Computed values

Within AMSET without the carriers' screening of phonons (r2SCAN's bands fitted to HSE06's, with spin-orbit coupling), RhTe6I3 (space group #167) is found to have a share of polar phonons in the pure crystal's scattering of holes at 600 K of 82 %, a ratio of the best axis's peak power factor with holes at 600 K by AMSET to the worst axis's at that doping of 3.4, a peak power factor with holes at 600 K by AMSET along the best axis of 25.0 μW/(cm K²), a conductivity with 10¹⁹ holes per cm³ at 600 K by AMSET of 18 S/cm and a mobility with 10¹⁹ holes per cm³ at 600 K by AMSET of 11 cm²/(V s).
Within AMSET without the carriers' screening of phonons (r2SCAN's bands fitted to HSE06's, with spin-orbit coupling), ordered InSb0.5P0.5 (space group #122) is found to have a share of polar phonons in the pure crystal's scattering of holes at 600 K of 89 %, a ratio of the best axis's peak power factor with holes at 600 K by AMSET to the worst axis's at that doping of 1.0, a peak power factor with holes at 600 K by AMSET along the best axis of 30.0 μW/(cm K²), a conductivity with 10¹⁹ holes per cm³ at 600 K by AMSET of 106 S/cm and a mobility with 10¹⁹ holes per cm³ at 600 K by AMSET of 66 cm²/(V s).
CdCu2SiTe2S2 (space group #5) was studied in AMSET without the carriers' screening of phonons (r2SCAN's bands fitted to HSE06's, with spin-orbit coupling), where its share of polar phonons in the pure crystal's scattering of holes at 600 K equals 96 %, its ratio of the best axis's peak power factor with holes at 600 K by AMSET to the worst axis's at that doping equals 2.0, its peak power factor with holes at 600 K by AMSET along the best axis equals 24.2 μW/(cm K²), its conductivity with 10¹⁹ holes per cm³ at 600 K by AMSET equals 59 S/cm and its mobility with 10¹⁹ holes per cm³ at 600 K by AMSET equals 37 cm²/(V s).